Simulation summary

We ran PBEsol+DMFT on the (001) surface of vanadium monoxide (VO) (space group P4/nmm) (8.9 Å film) and found that its electronic heat capacity coefficient γ is 11.446 mJ/(mol K²).
When Zr3NiO (space group Cmcm) (+1.5% biaxial strain in the (010) plane) is calculated with PBEsol+DMFT, the electronic heat capacity coefficient γ is 9.120 mJ/(mol K²).
We ran PBEsol+DMFT on CuCoZnGa (space group F-43m) and found that its electronic heat capacity coefficient γ is 10.368 mJ/(mol K²).
When NiAs-type vanadium monosulfide (VS) is calculated with PBEsol+DMFT, the electronic heat capacity coefficient γ is 6.750 mJ/(mol K²).
We ran PBEsol+DMFT on HfRh2Cu (space group Fm-3m) and found that its electronic heat capacity coefficient γ is 7.588 mJ/(mol K²).
We ran PBEsol+DMFT on Co4Ni3Ga (space group I4/mmm) (-0.5% biaxial strain in the (001) plane) and found that its electronic heat capacity coefficient γ is 115.28 mJ/(mol K²).
When PdInPb (space group Ima2) is calculated with PBEsol+DMFT, the electronic heat capacity coefficient γ is 2.382 mJ/(mol K²).
We ran PBEsol+DMFT on BaNiIn (space group P-6m2) and found that its electronic heat capacity coefficient γ is 7.086 mJ/(mol K²).
We ran PBEsol+DMFT on SrNiP (space group P-6m2) (on the lattice of SrPtP) and found that its electronic heat capacity coefficient γ is 9.030 mJ/(mol K²).
We ran PBEsol+DMFT on Ti2TaFe (space group I4/mmm) and found that its electronic heat capacity coefficient γ is 17.600 mJ/(mol K²).
We ran PBEsol+DMFT on Ir3Pt2Ni (space group P-1) and found that its electronic heat capacity coefficient γ is 19.854 mJ/(mol K²).
When niobium metal (Nb) (+5.4% shear strain between [110] and [001]) is calculated with PBEsol+DMFT, the electronic heat capacity coefficient γ is 4.166 mJ/(mol K²). Experimentally, unstrained Nb (bcc, Im-3m) has a Sommerfeld coefficient of 7.53 mJ/(mol K²).